Task: estimate the PBE result for HfVCSi (#160).
Answer: magnetic moment 0.44 μB/formula unit

Task: estimate the r2SCAN result for Ti<sub>3</sub>SnH (#194).
Answer: total spin moment 1.64 μB/formula unit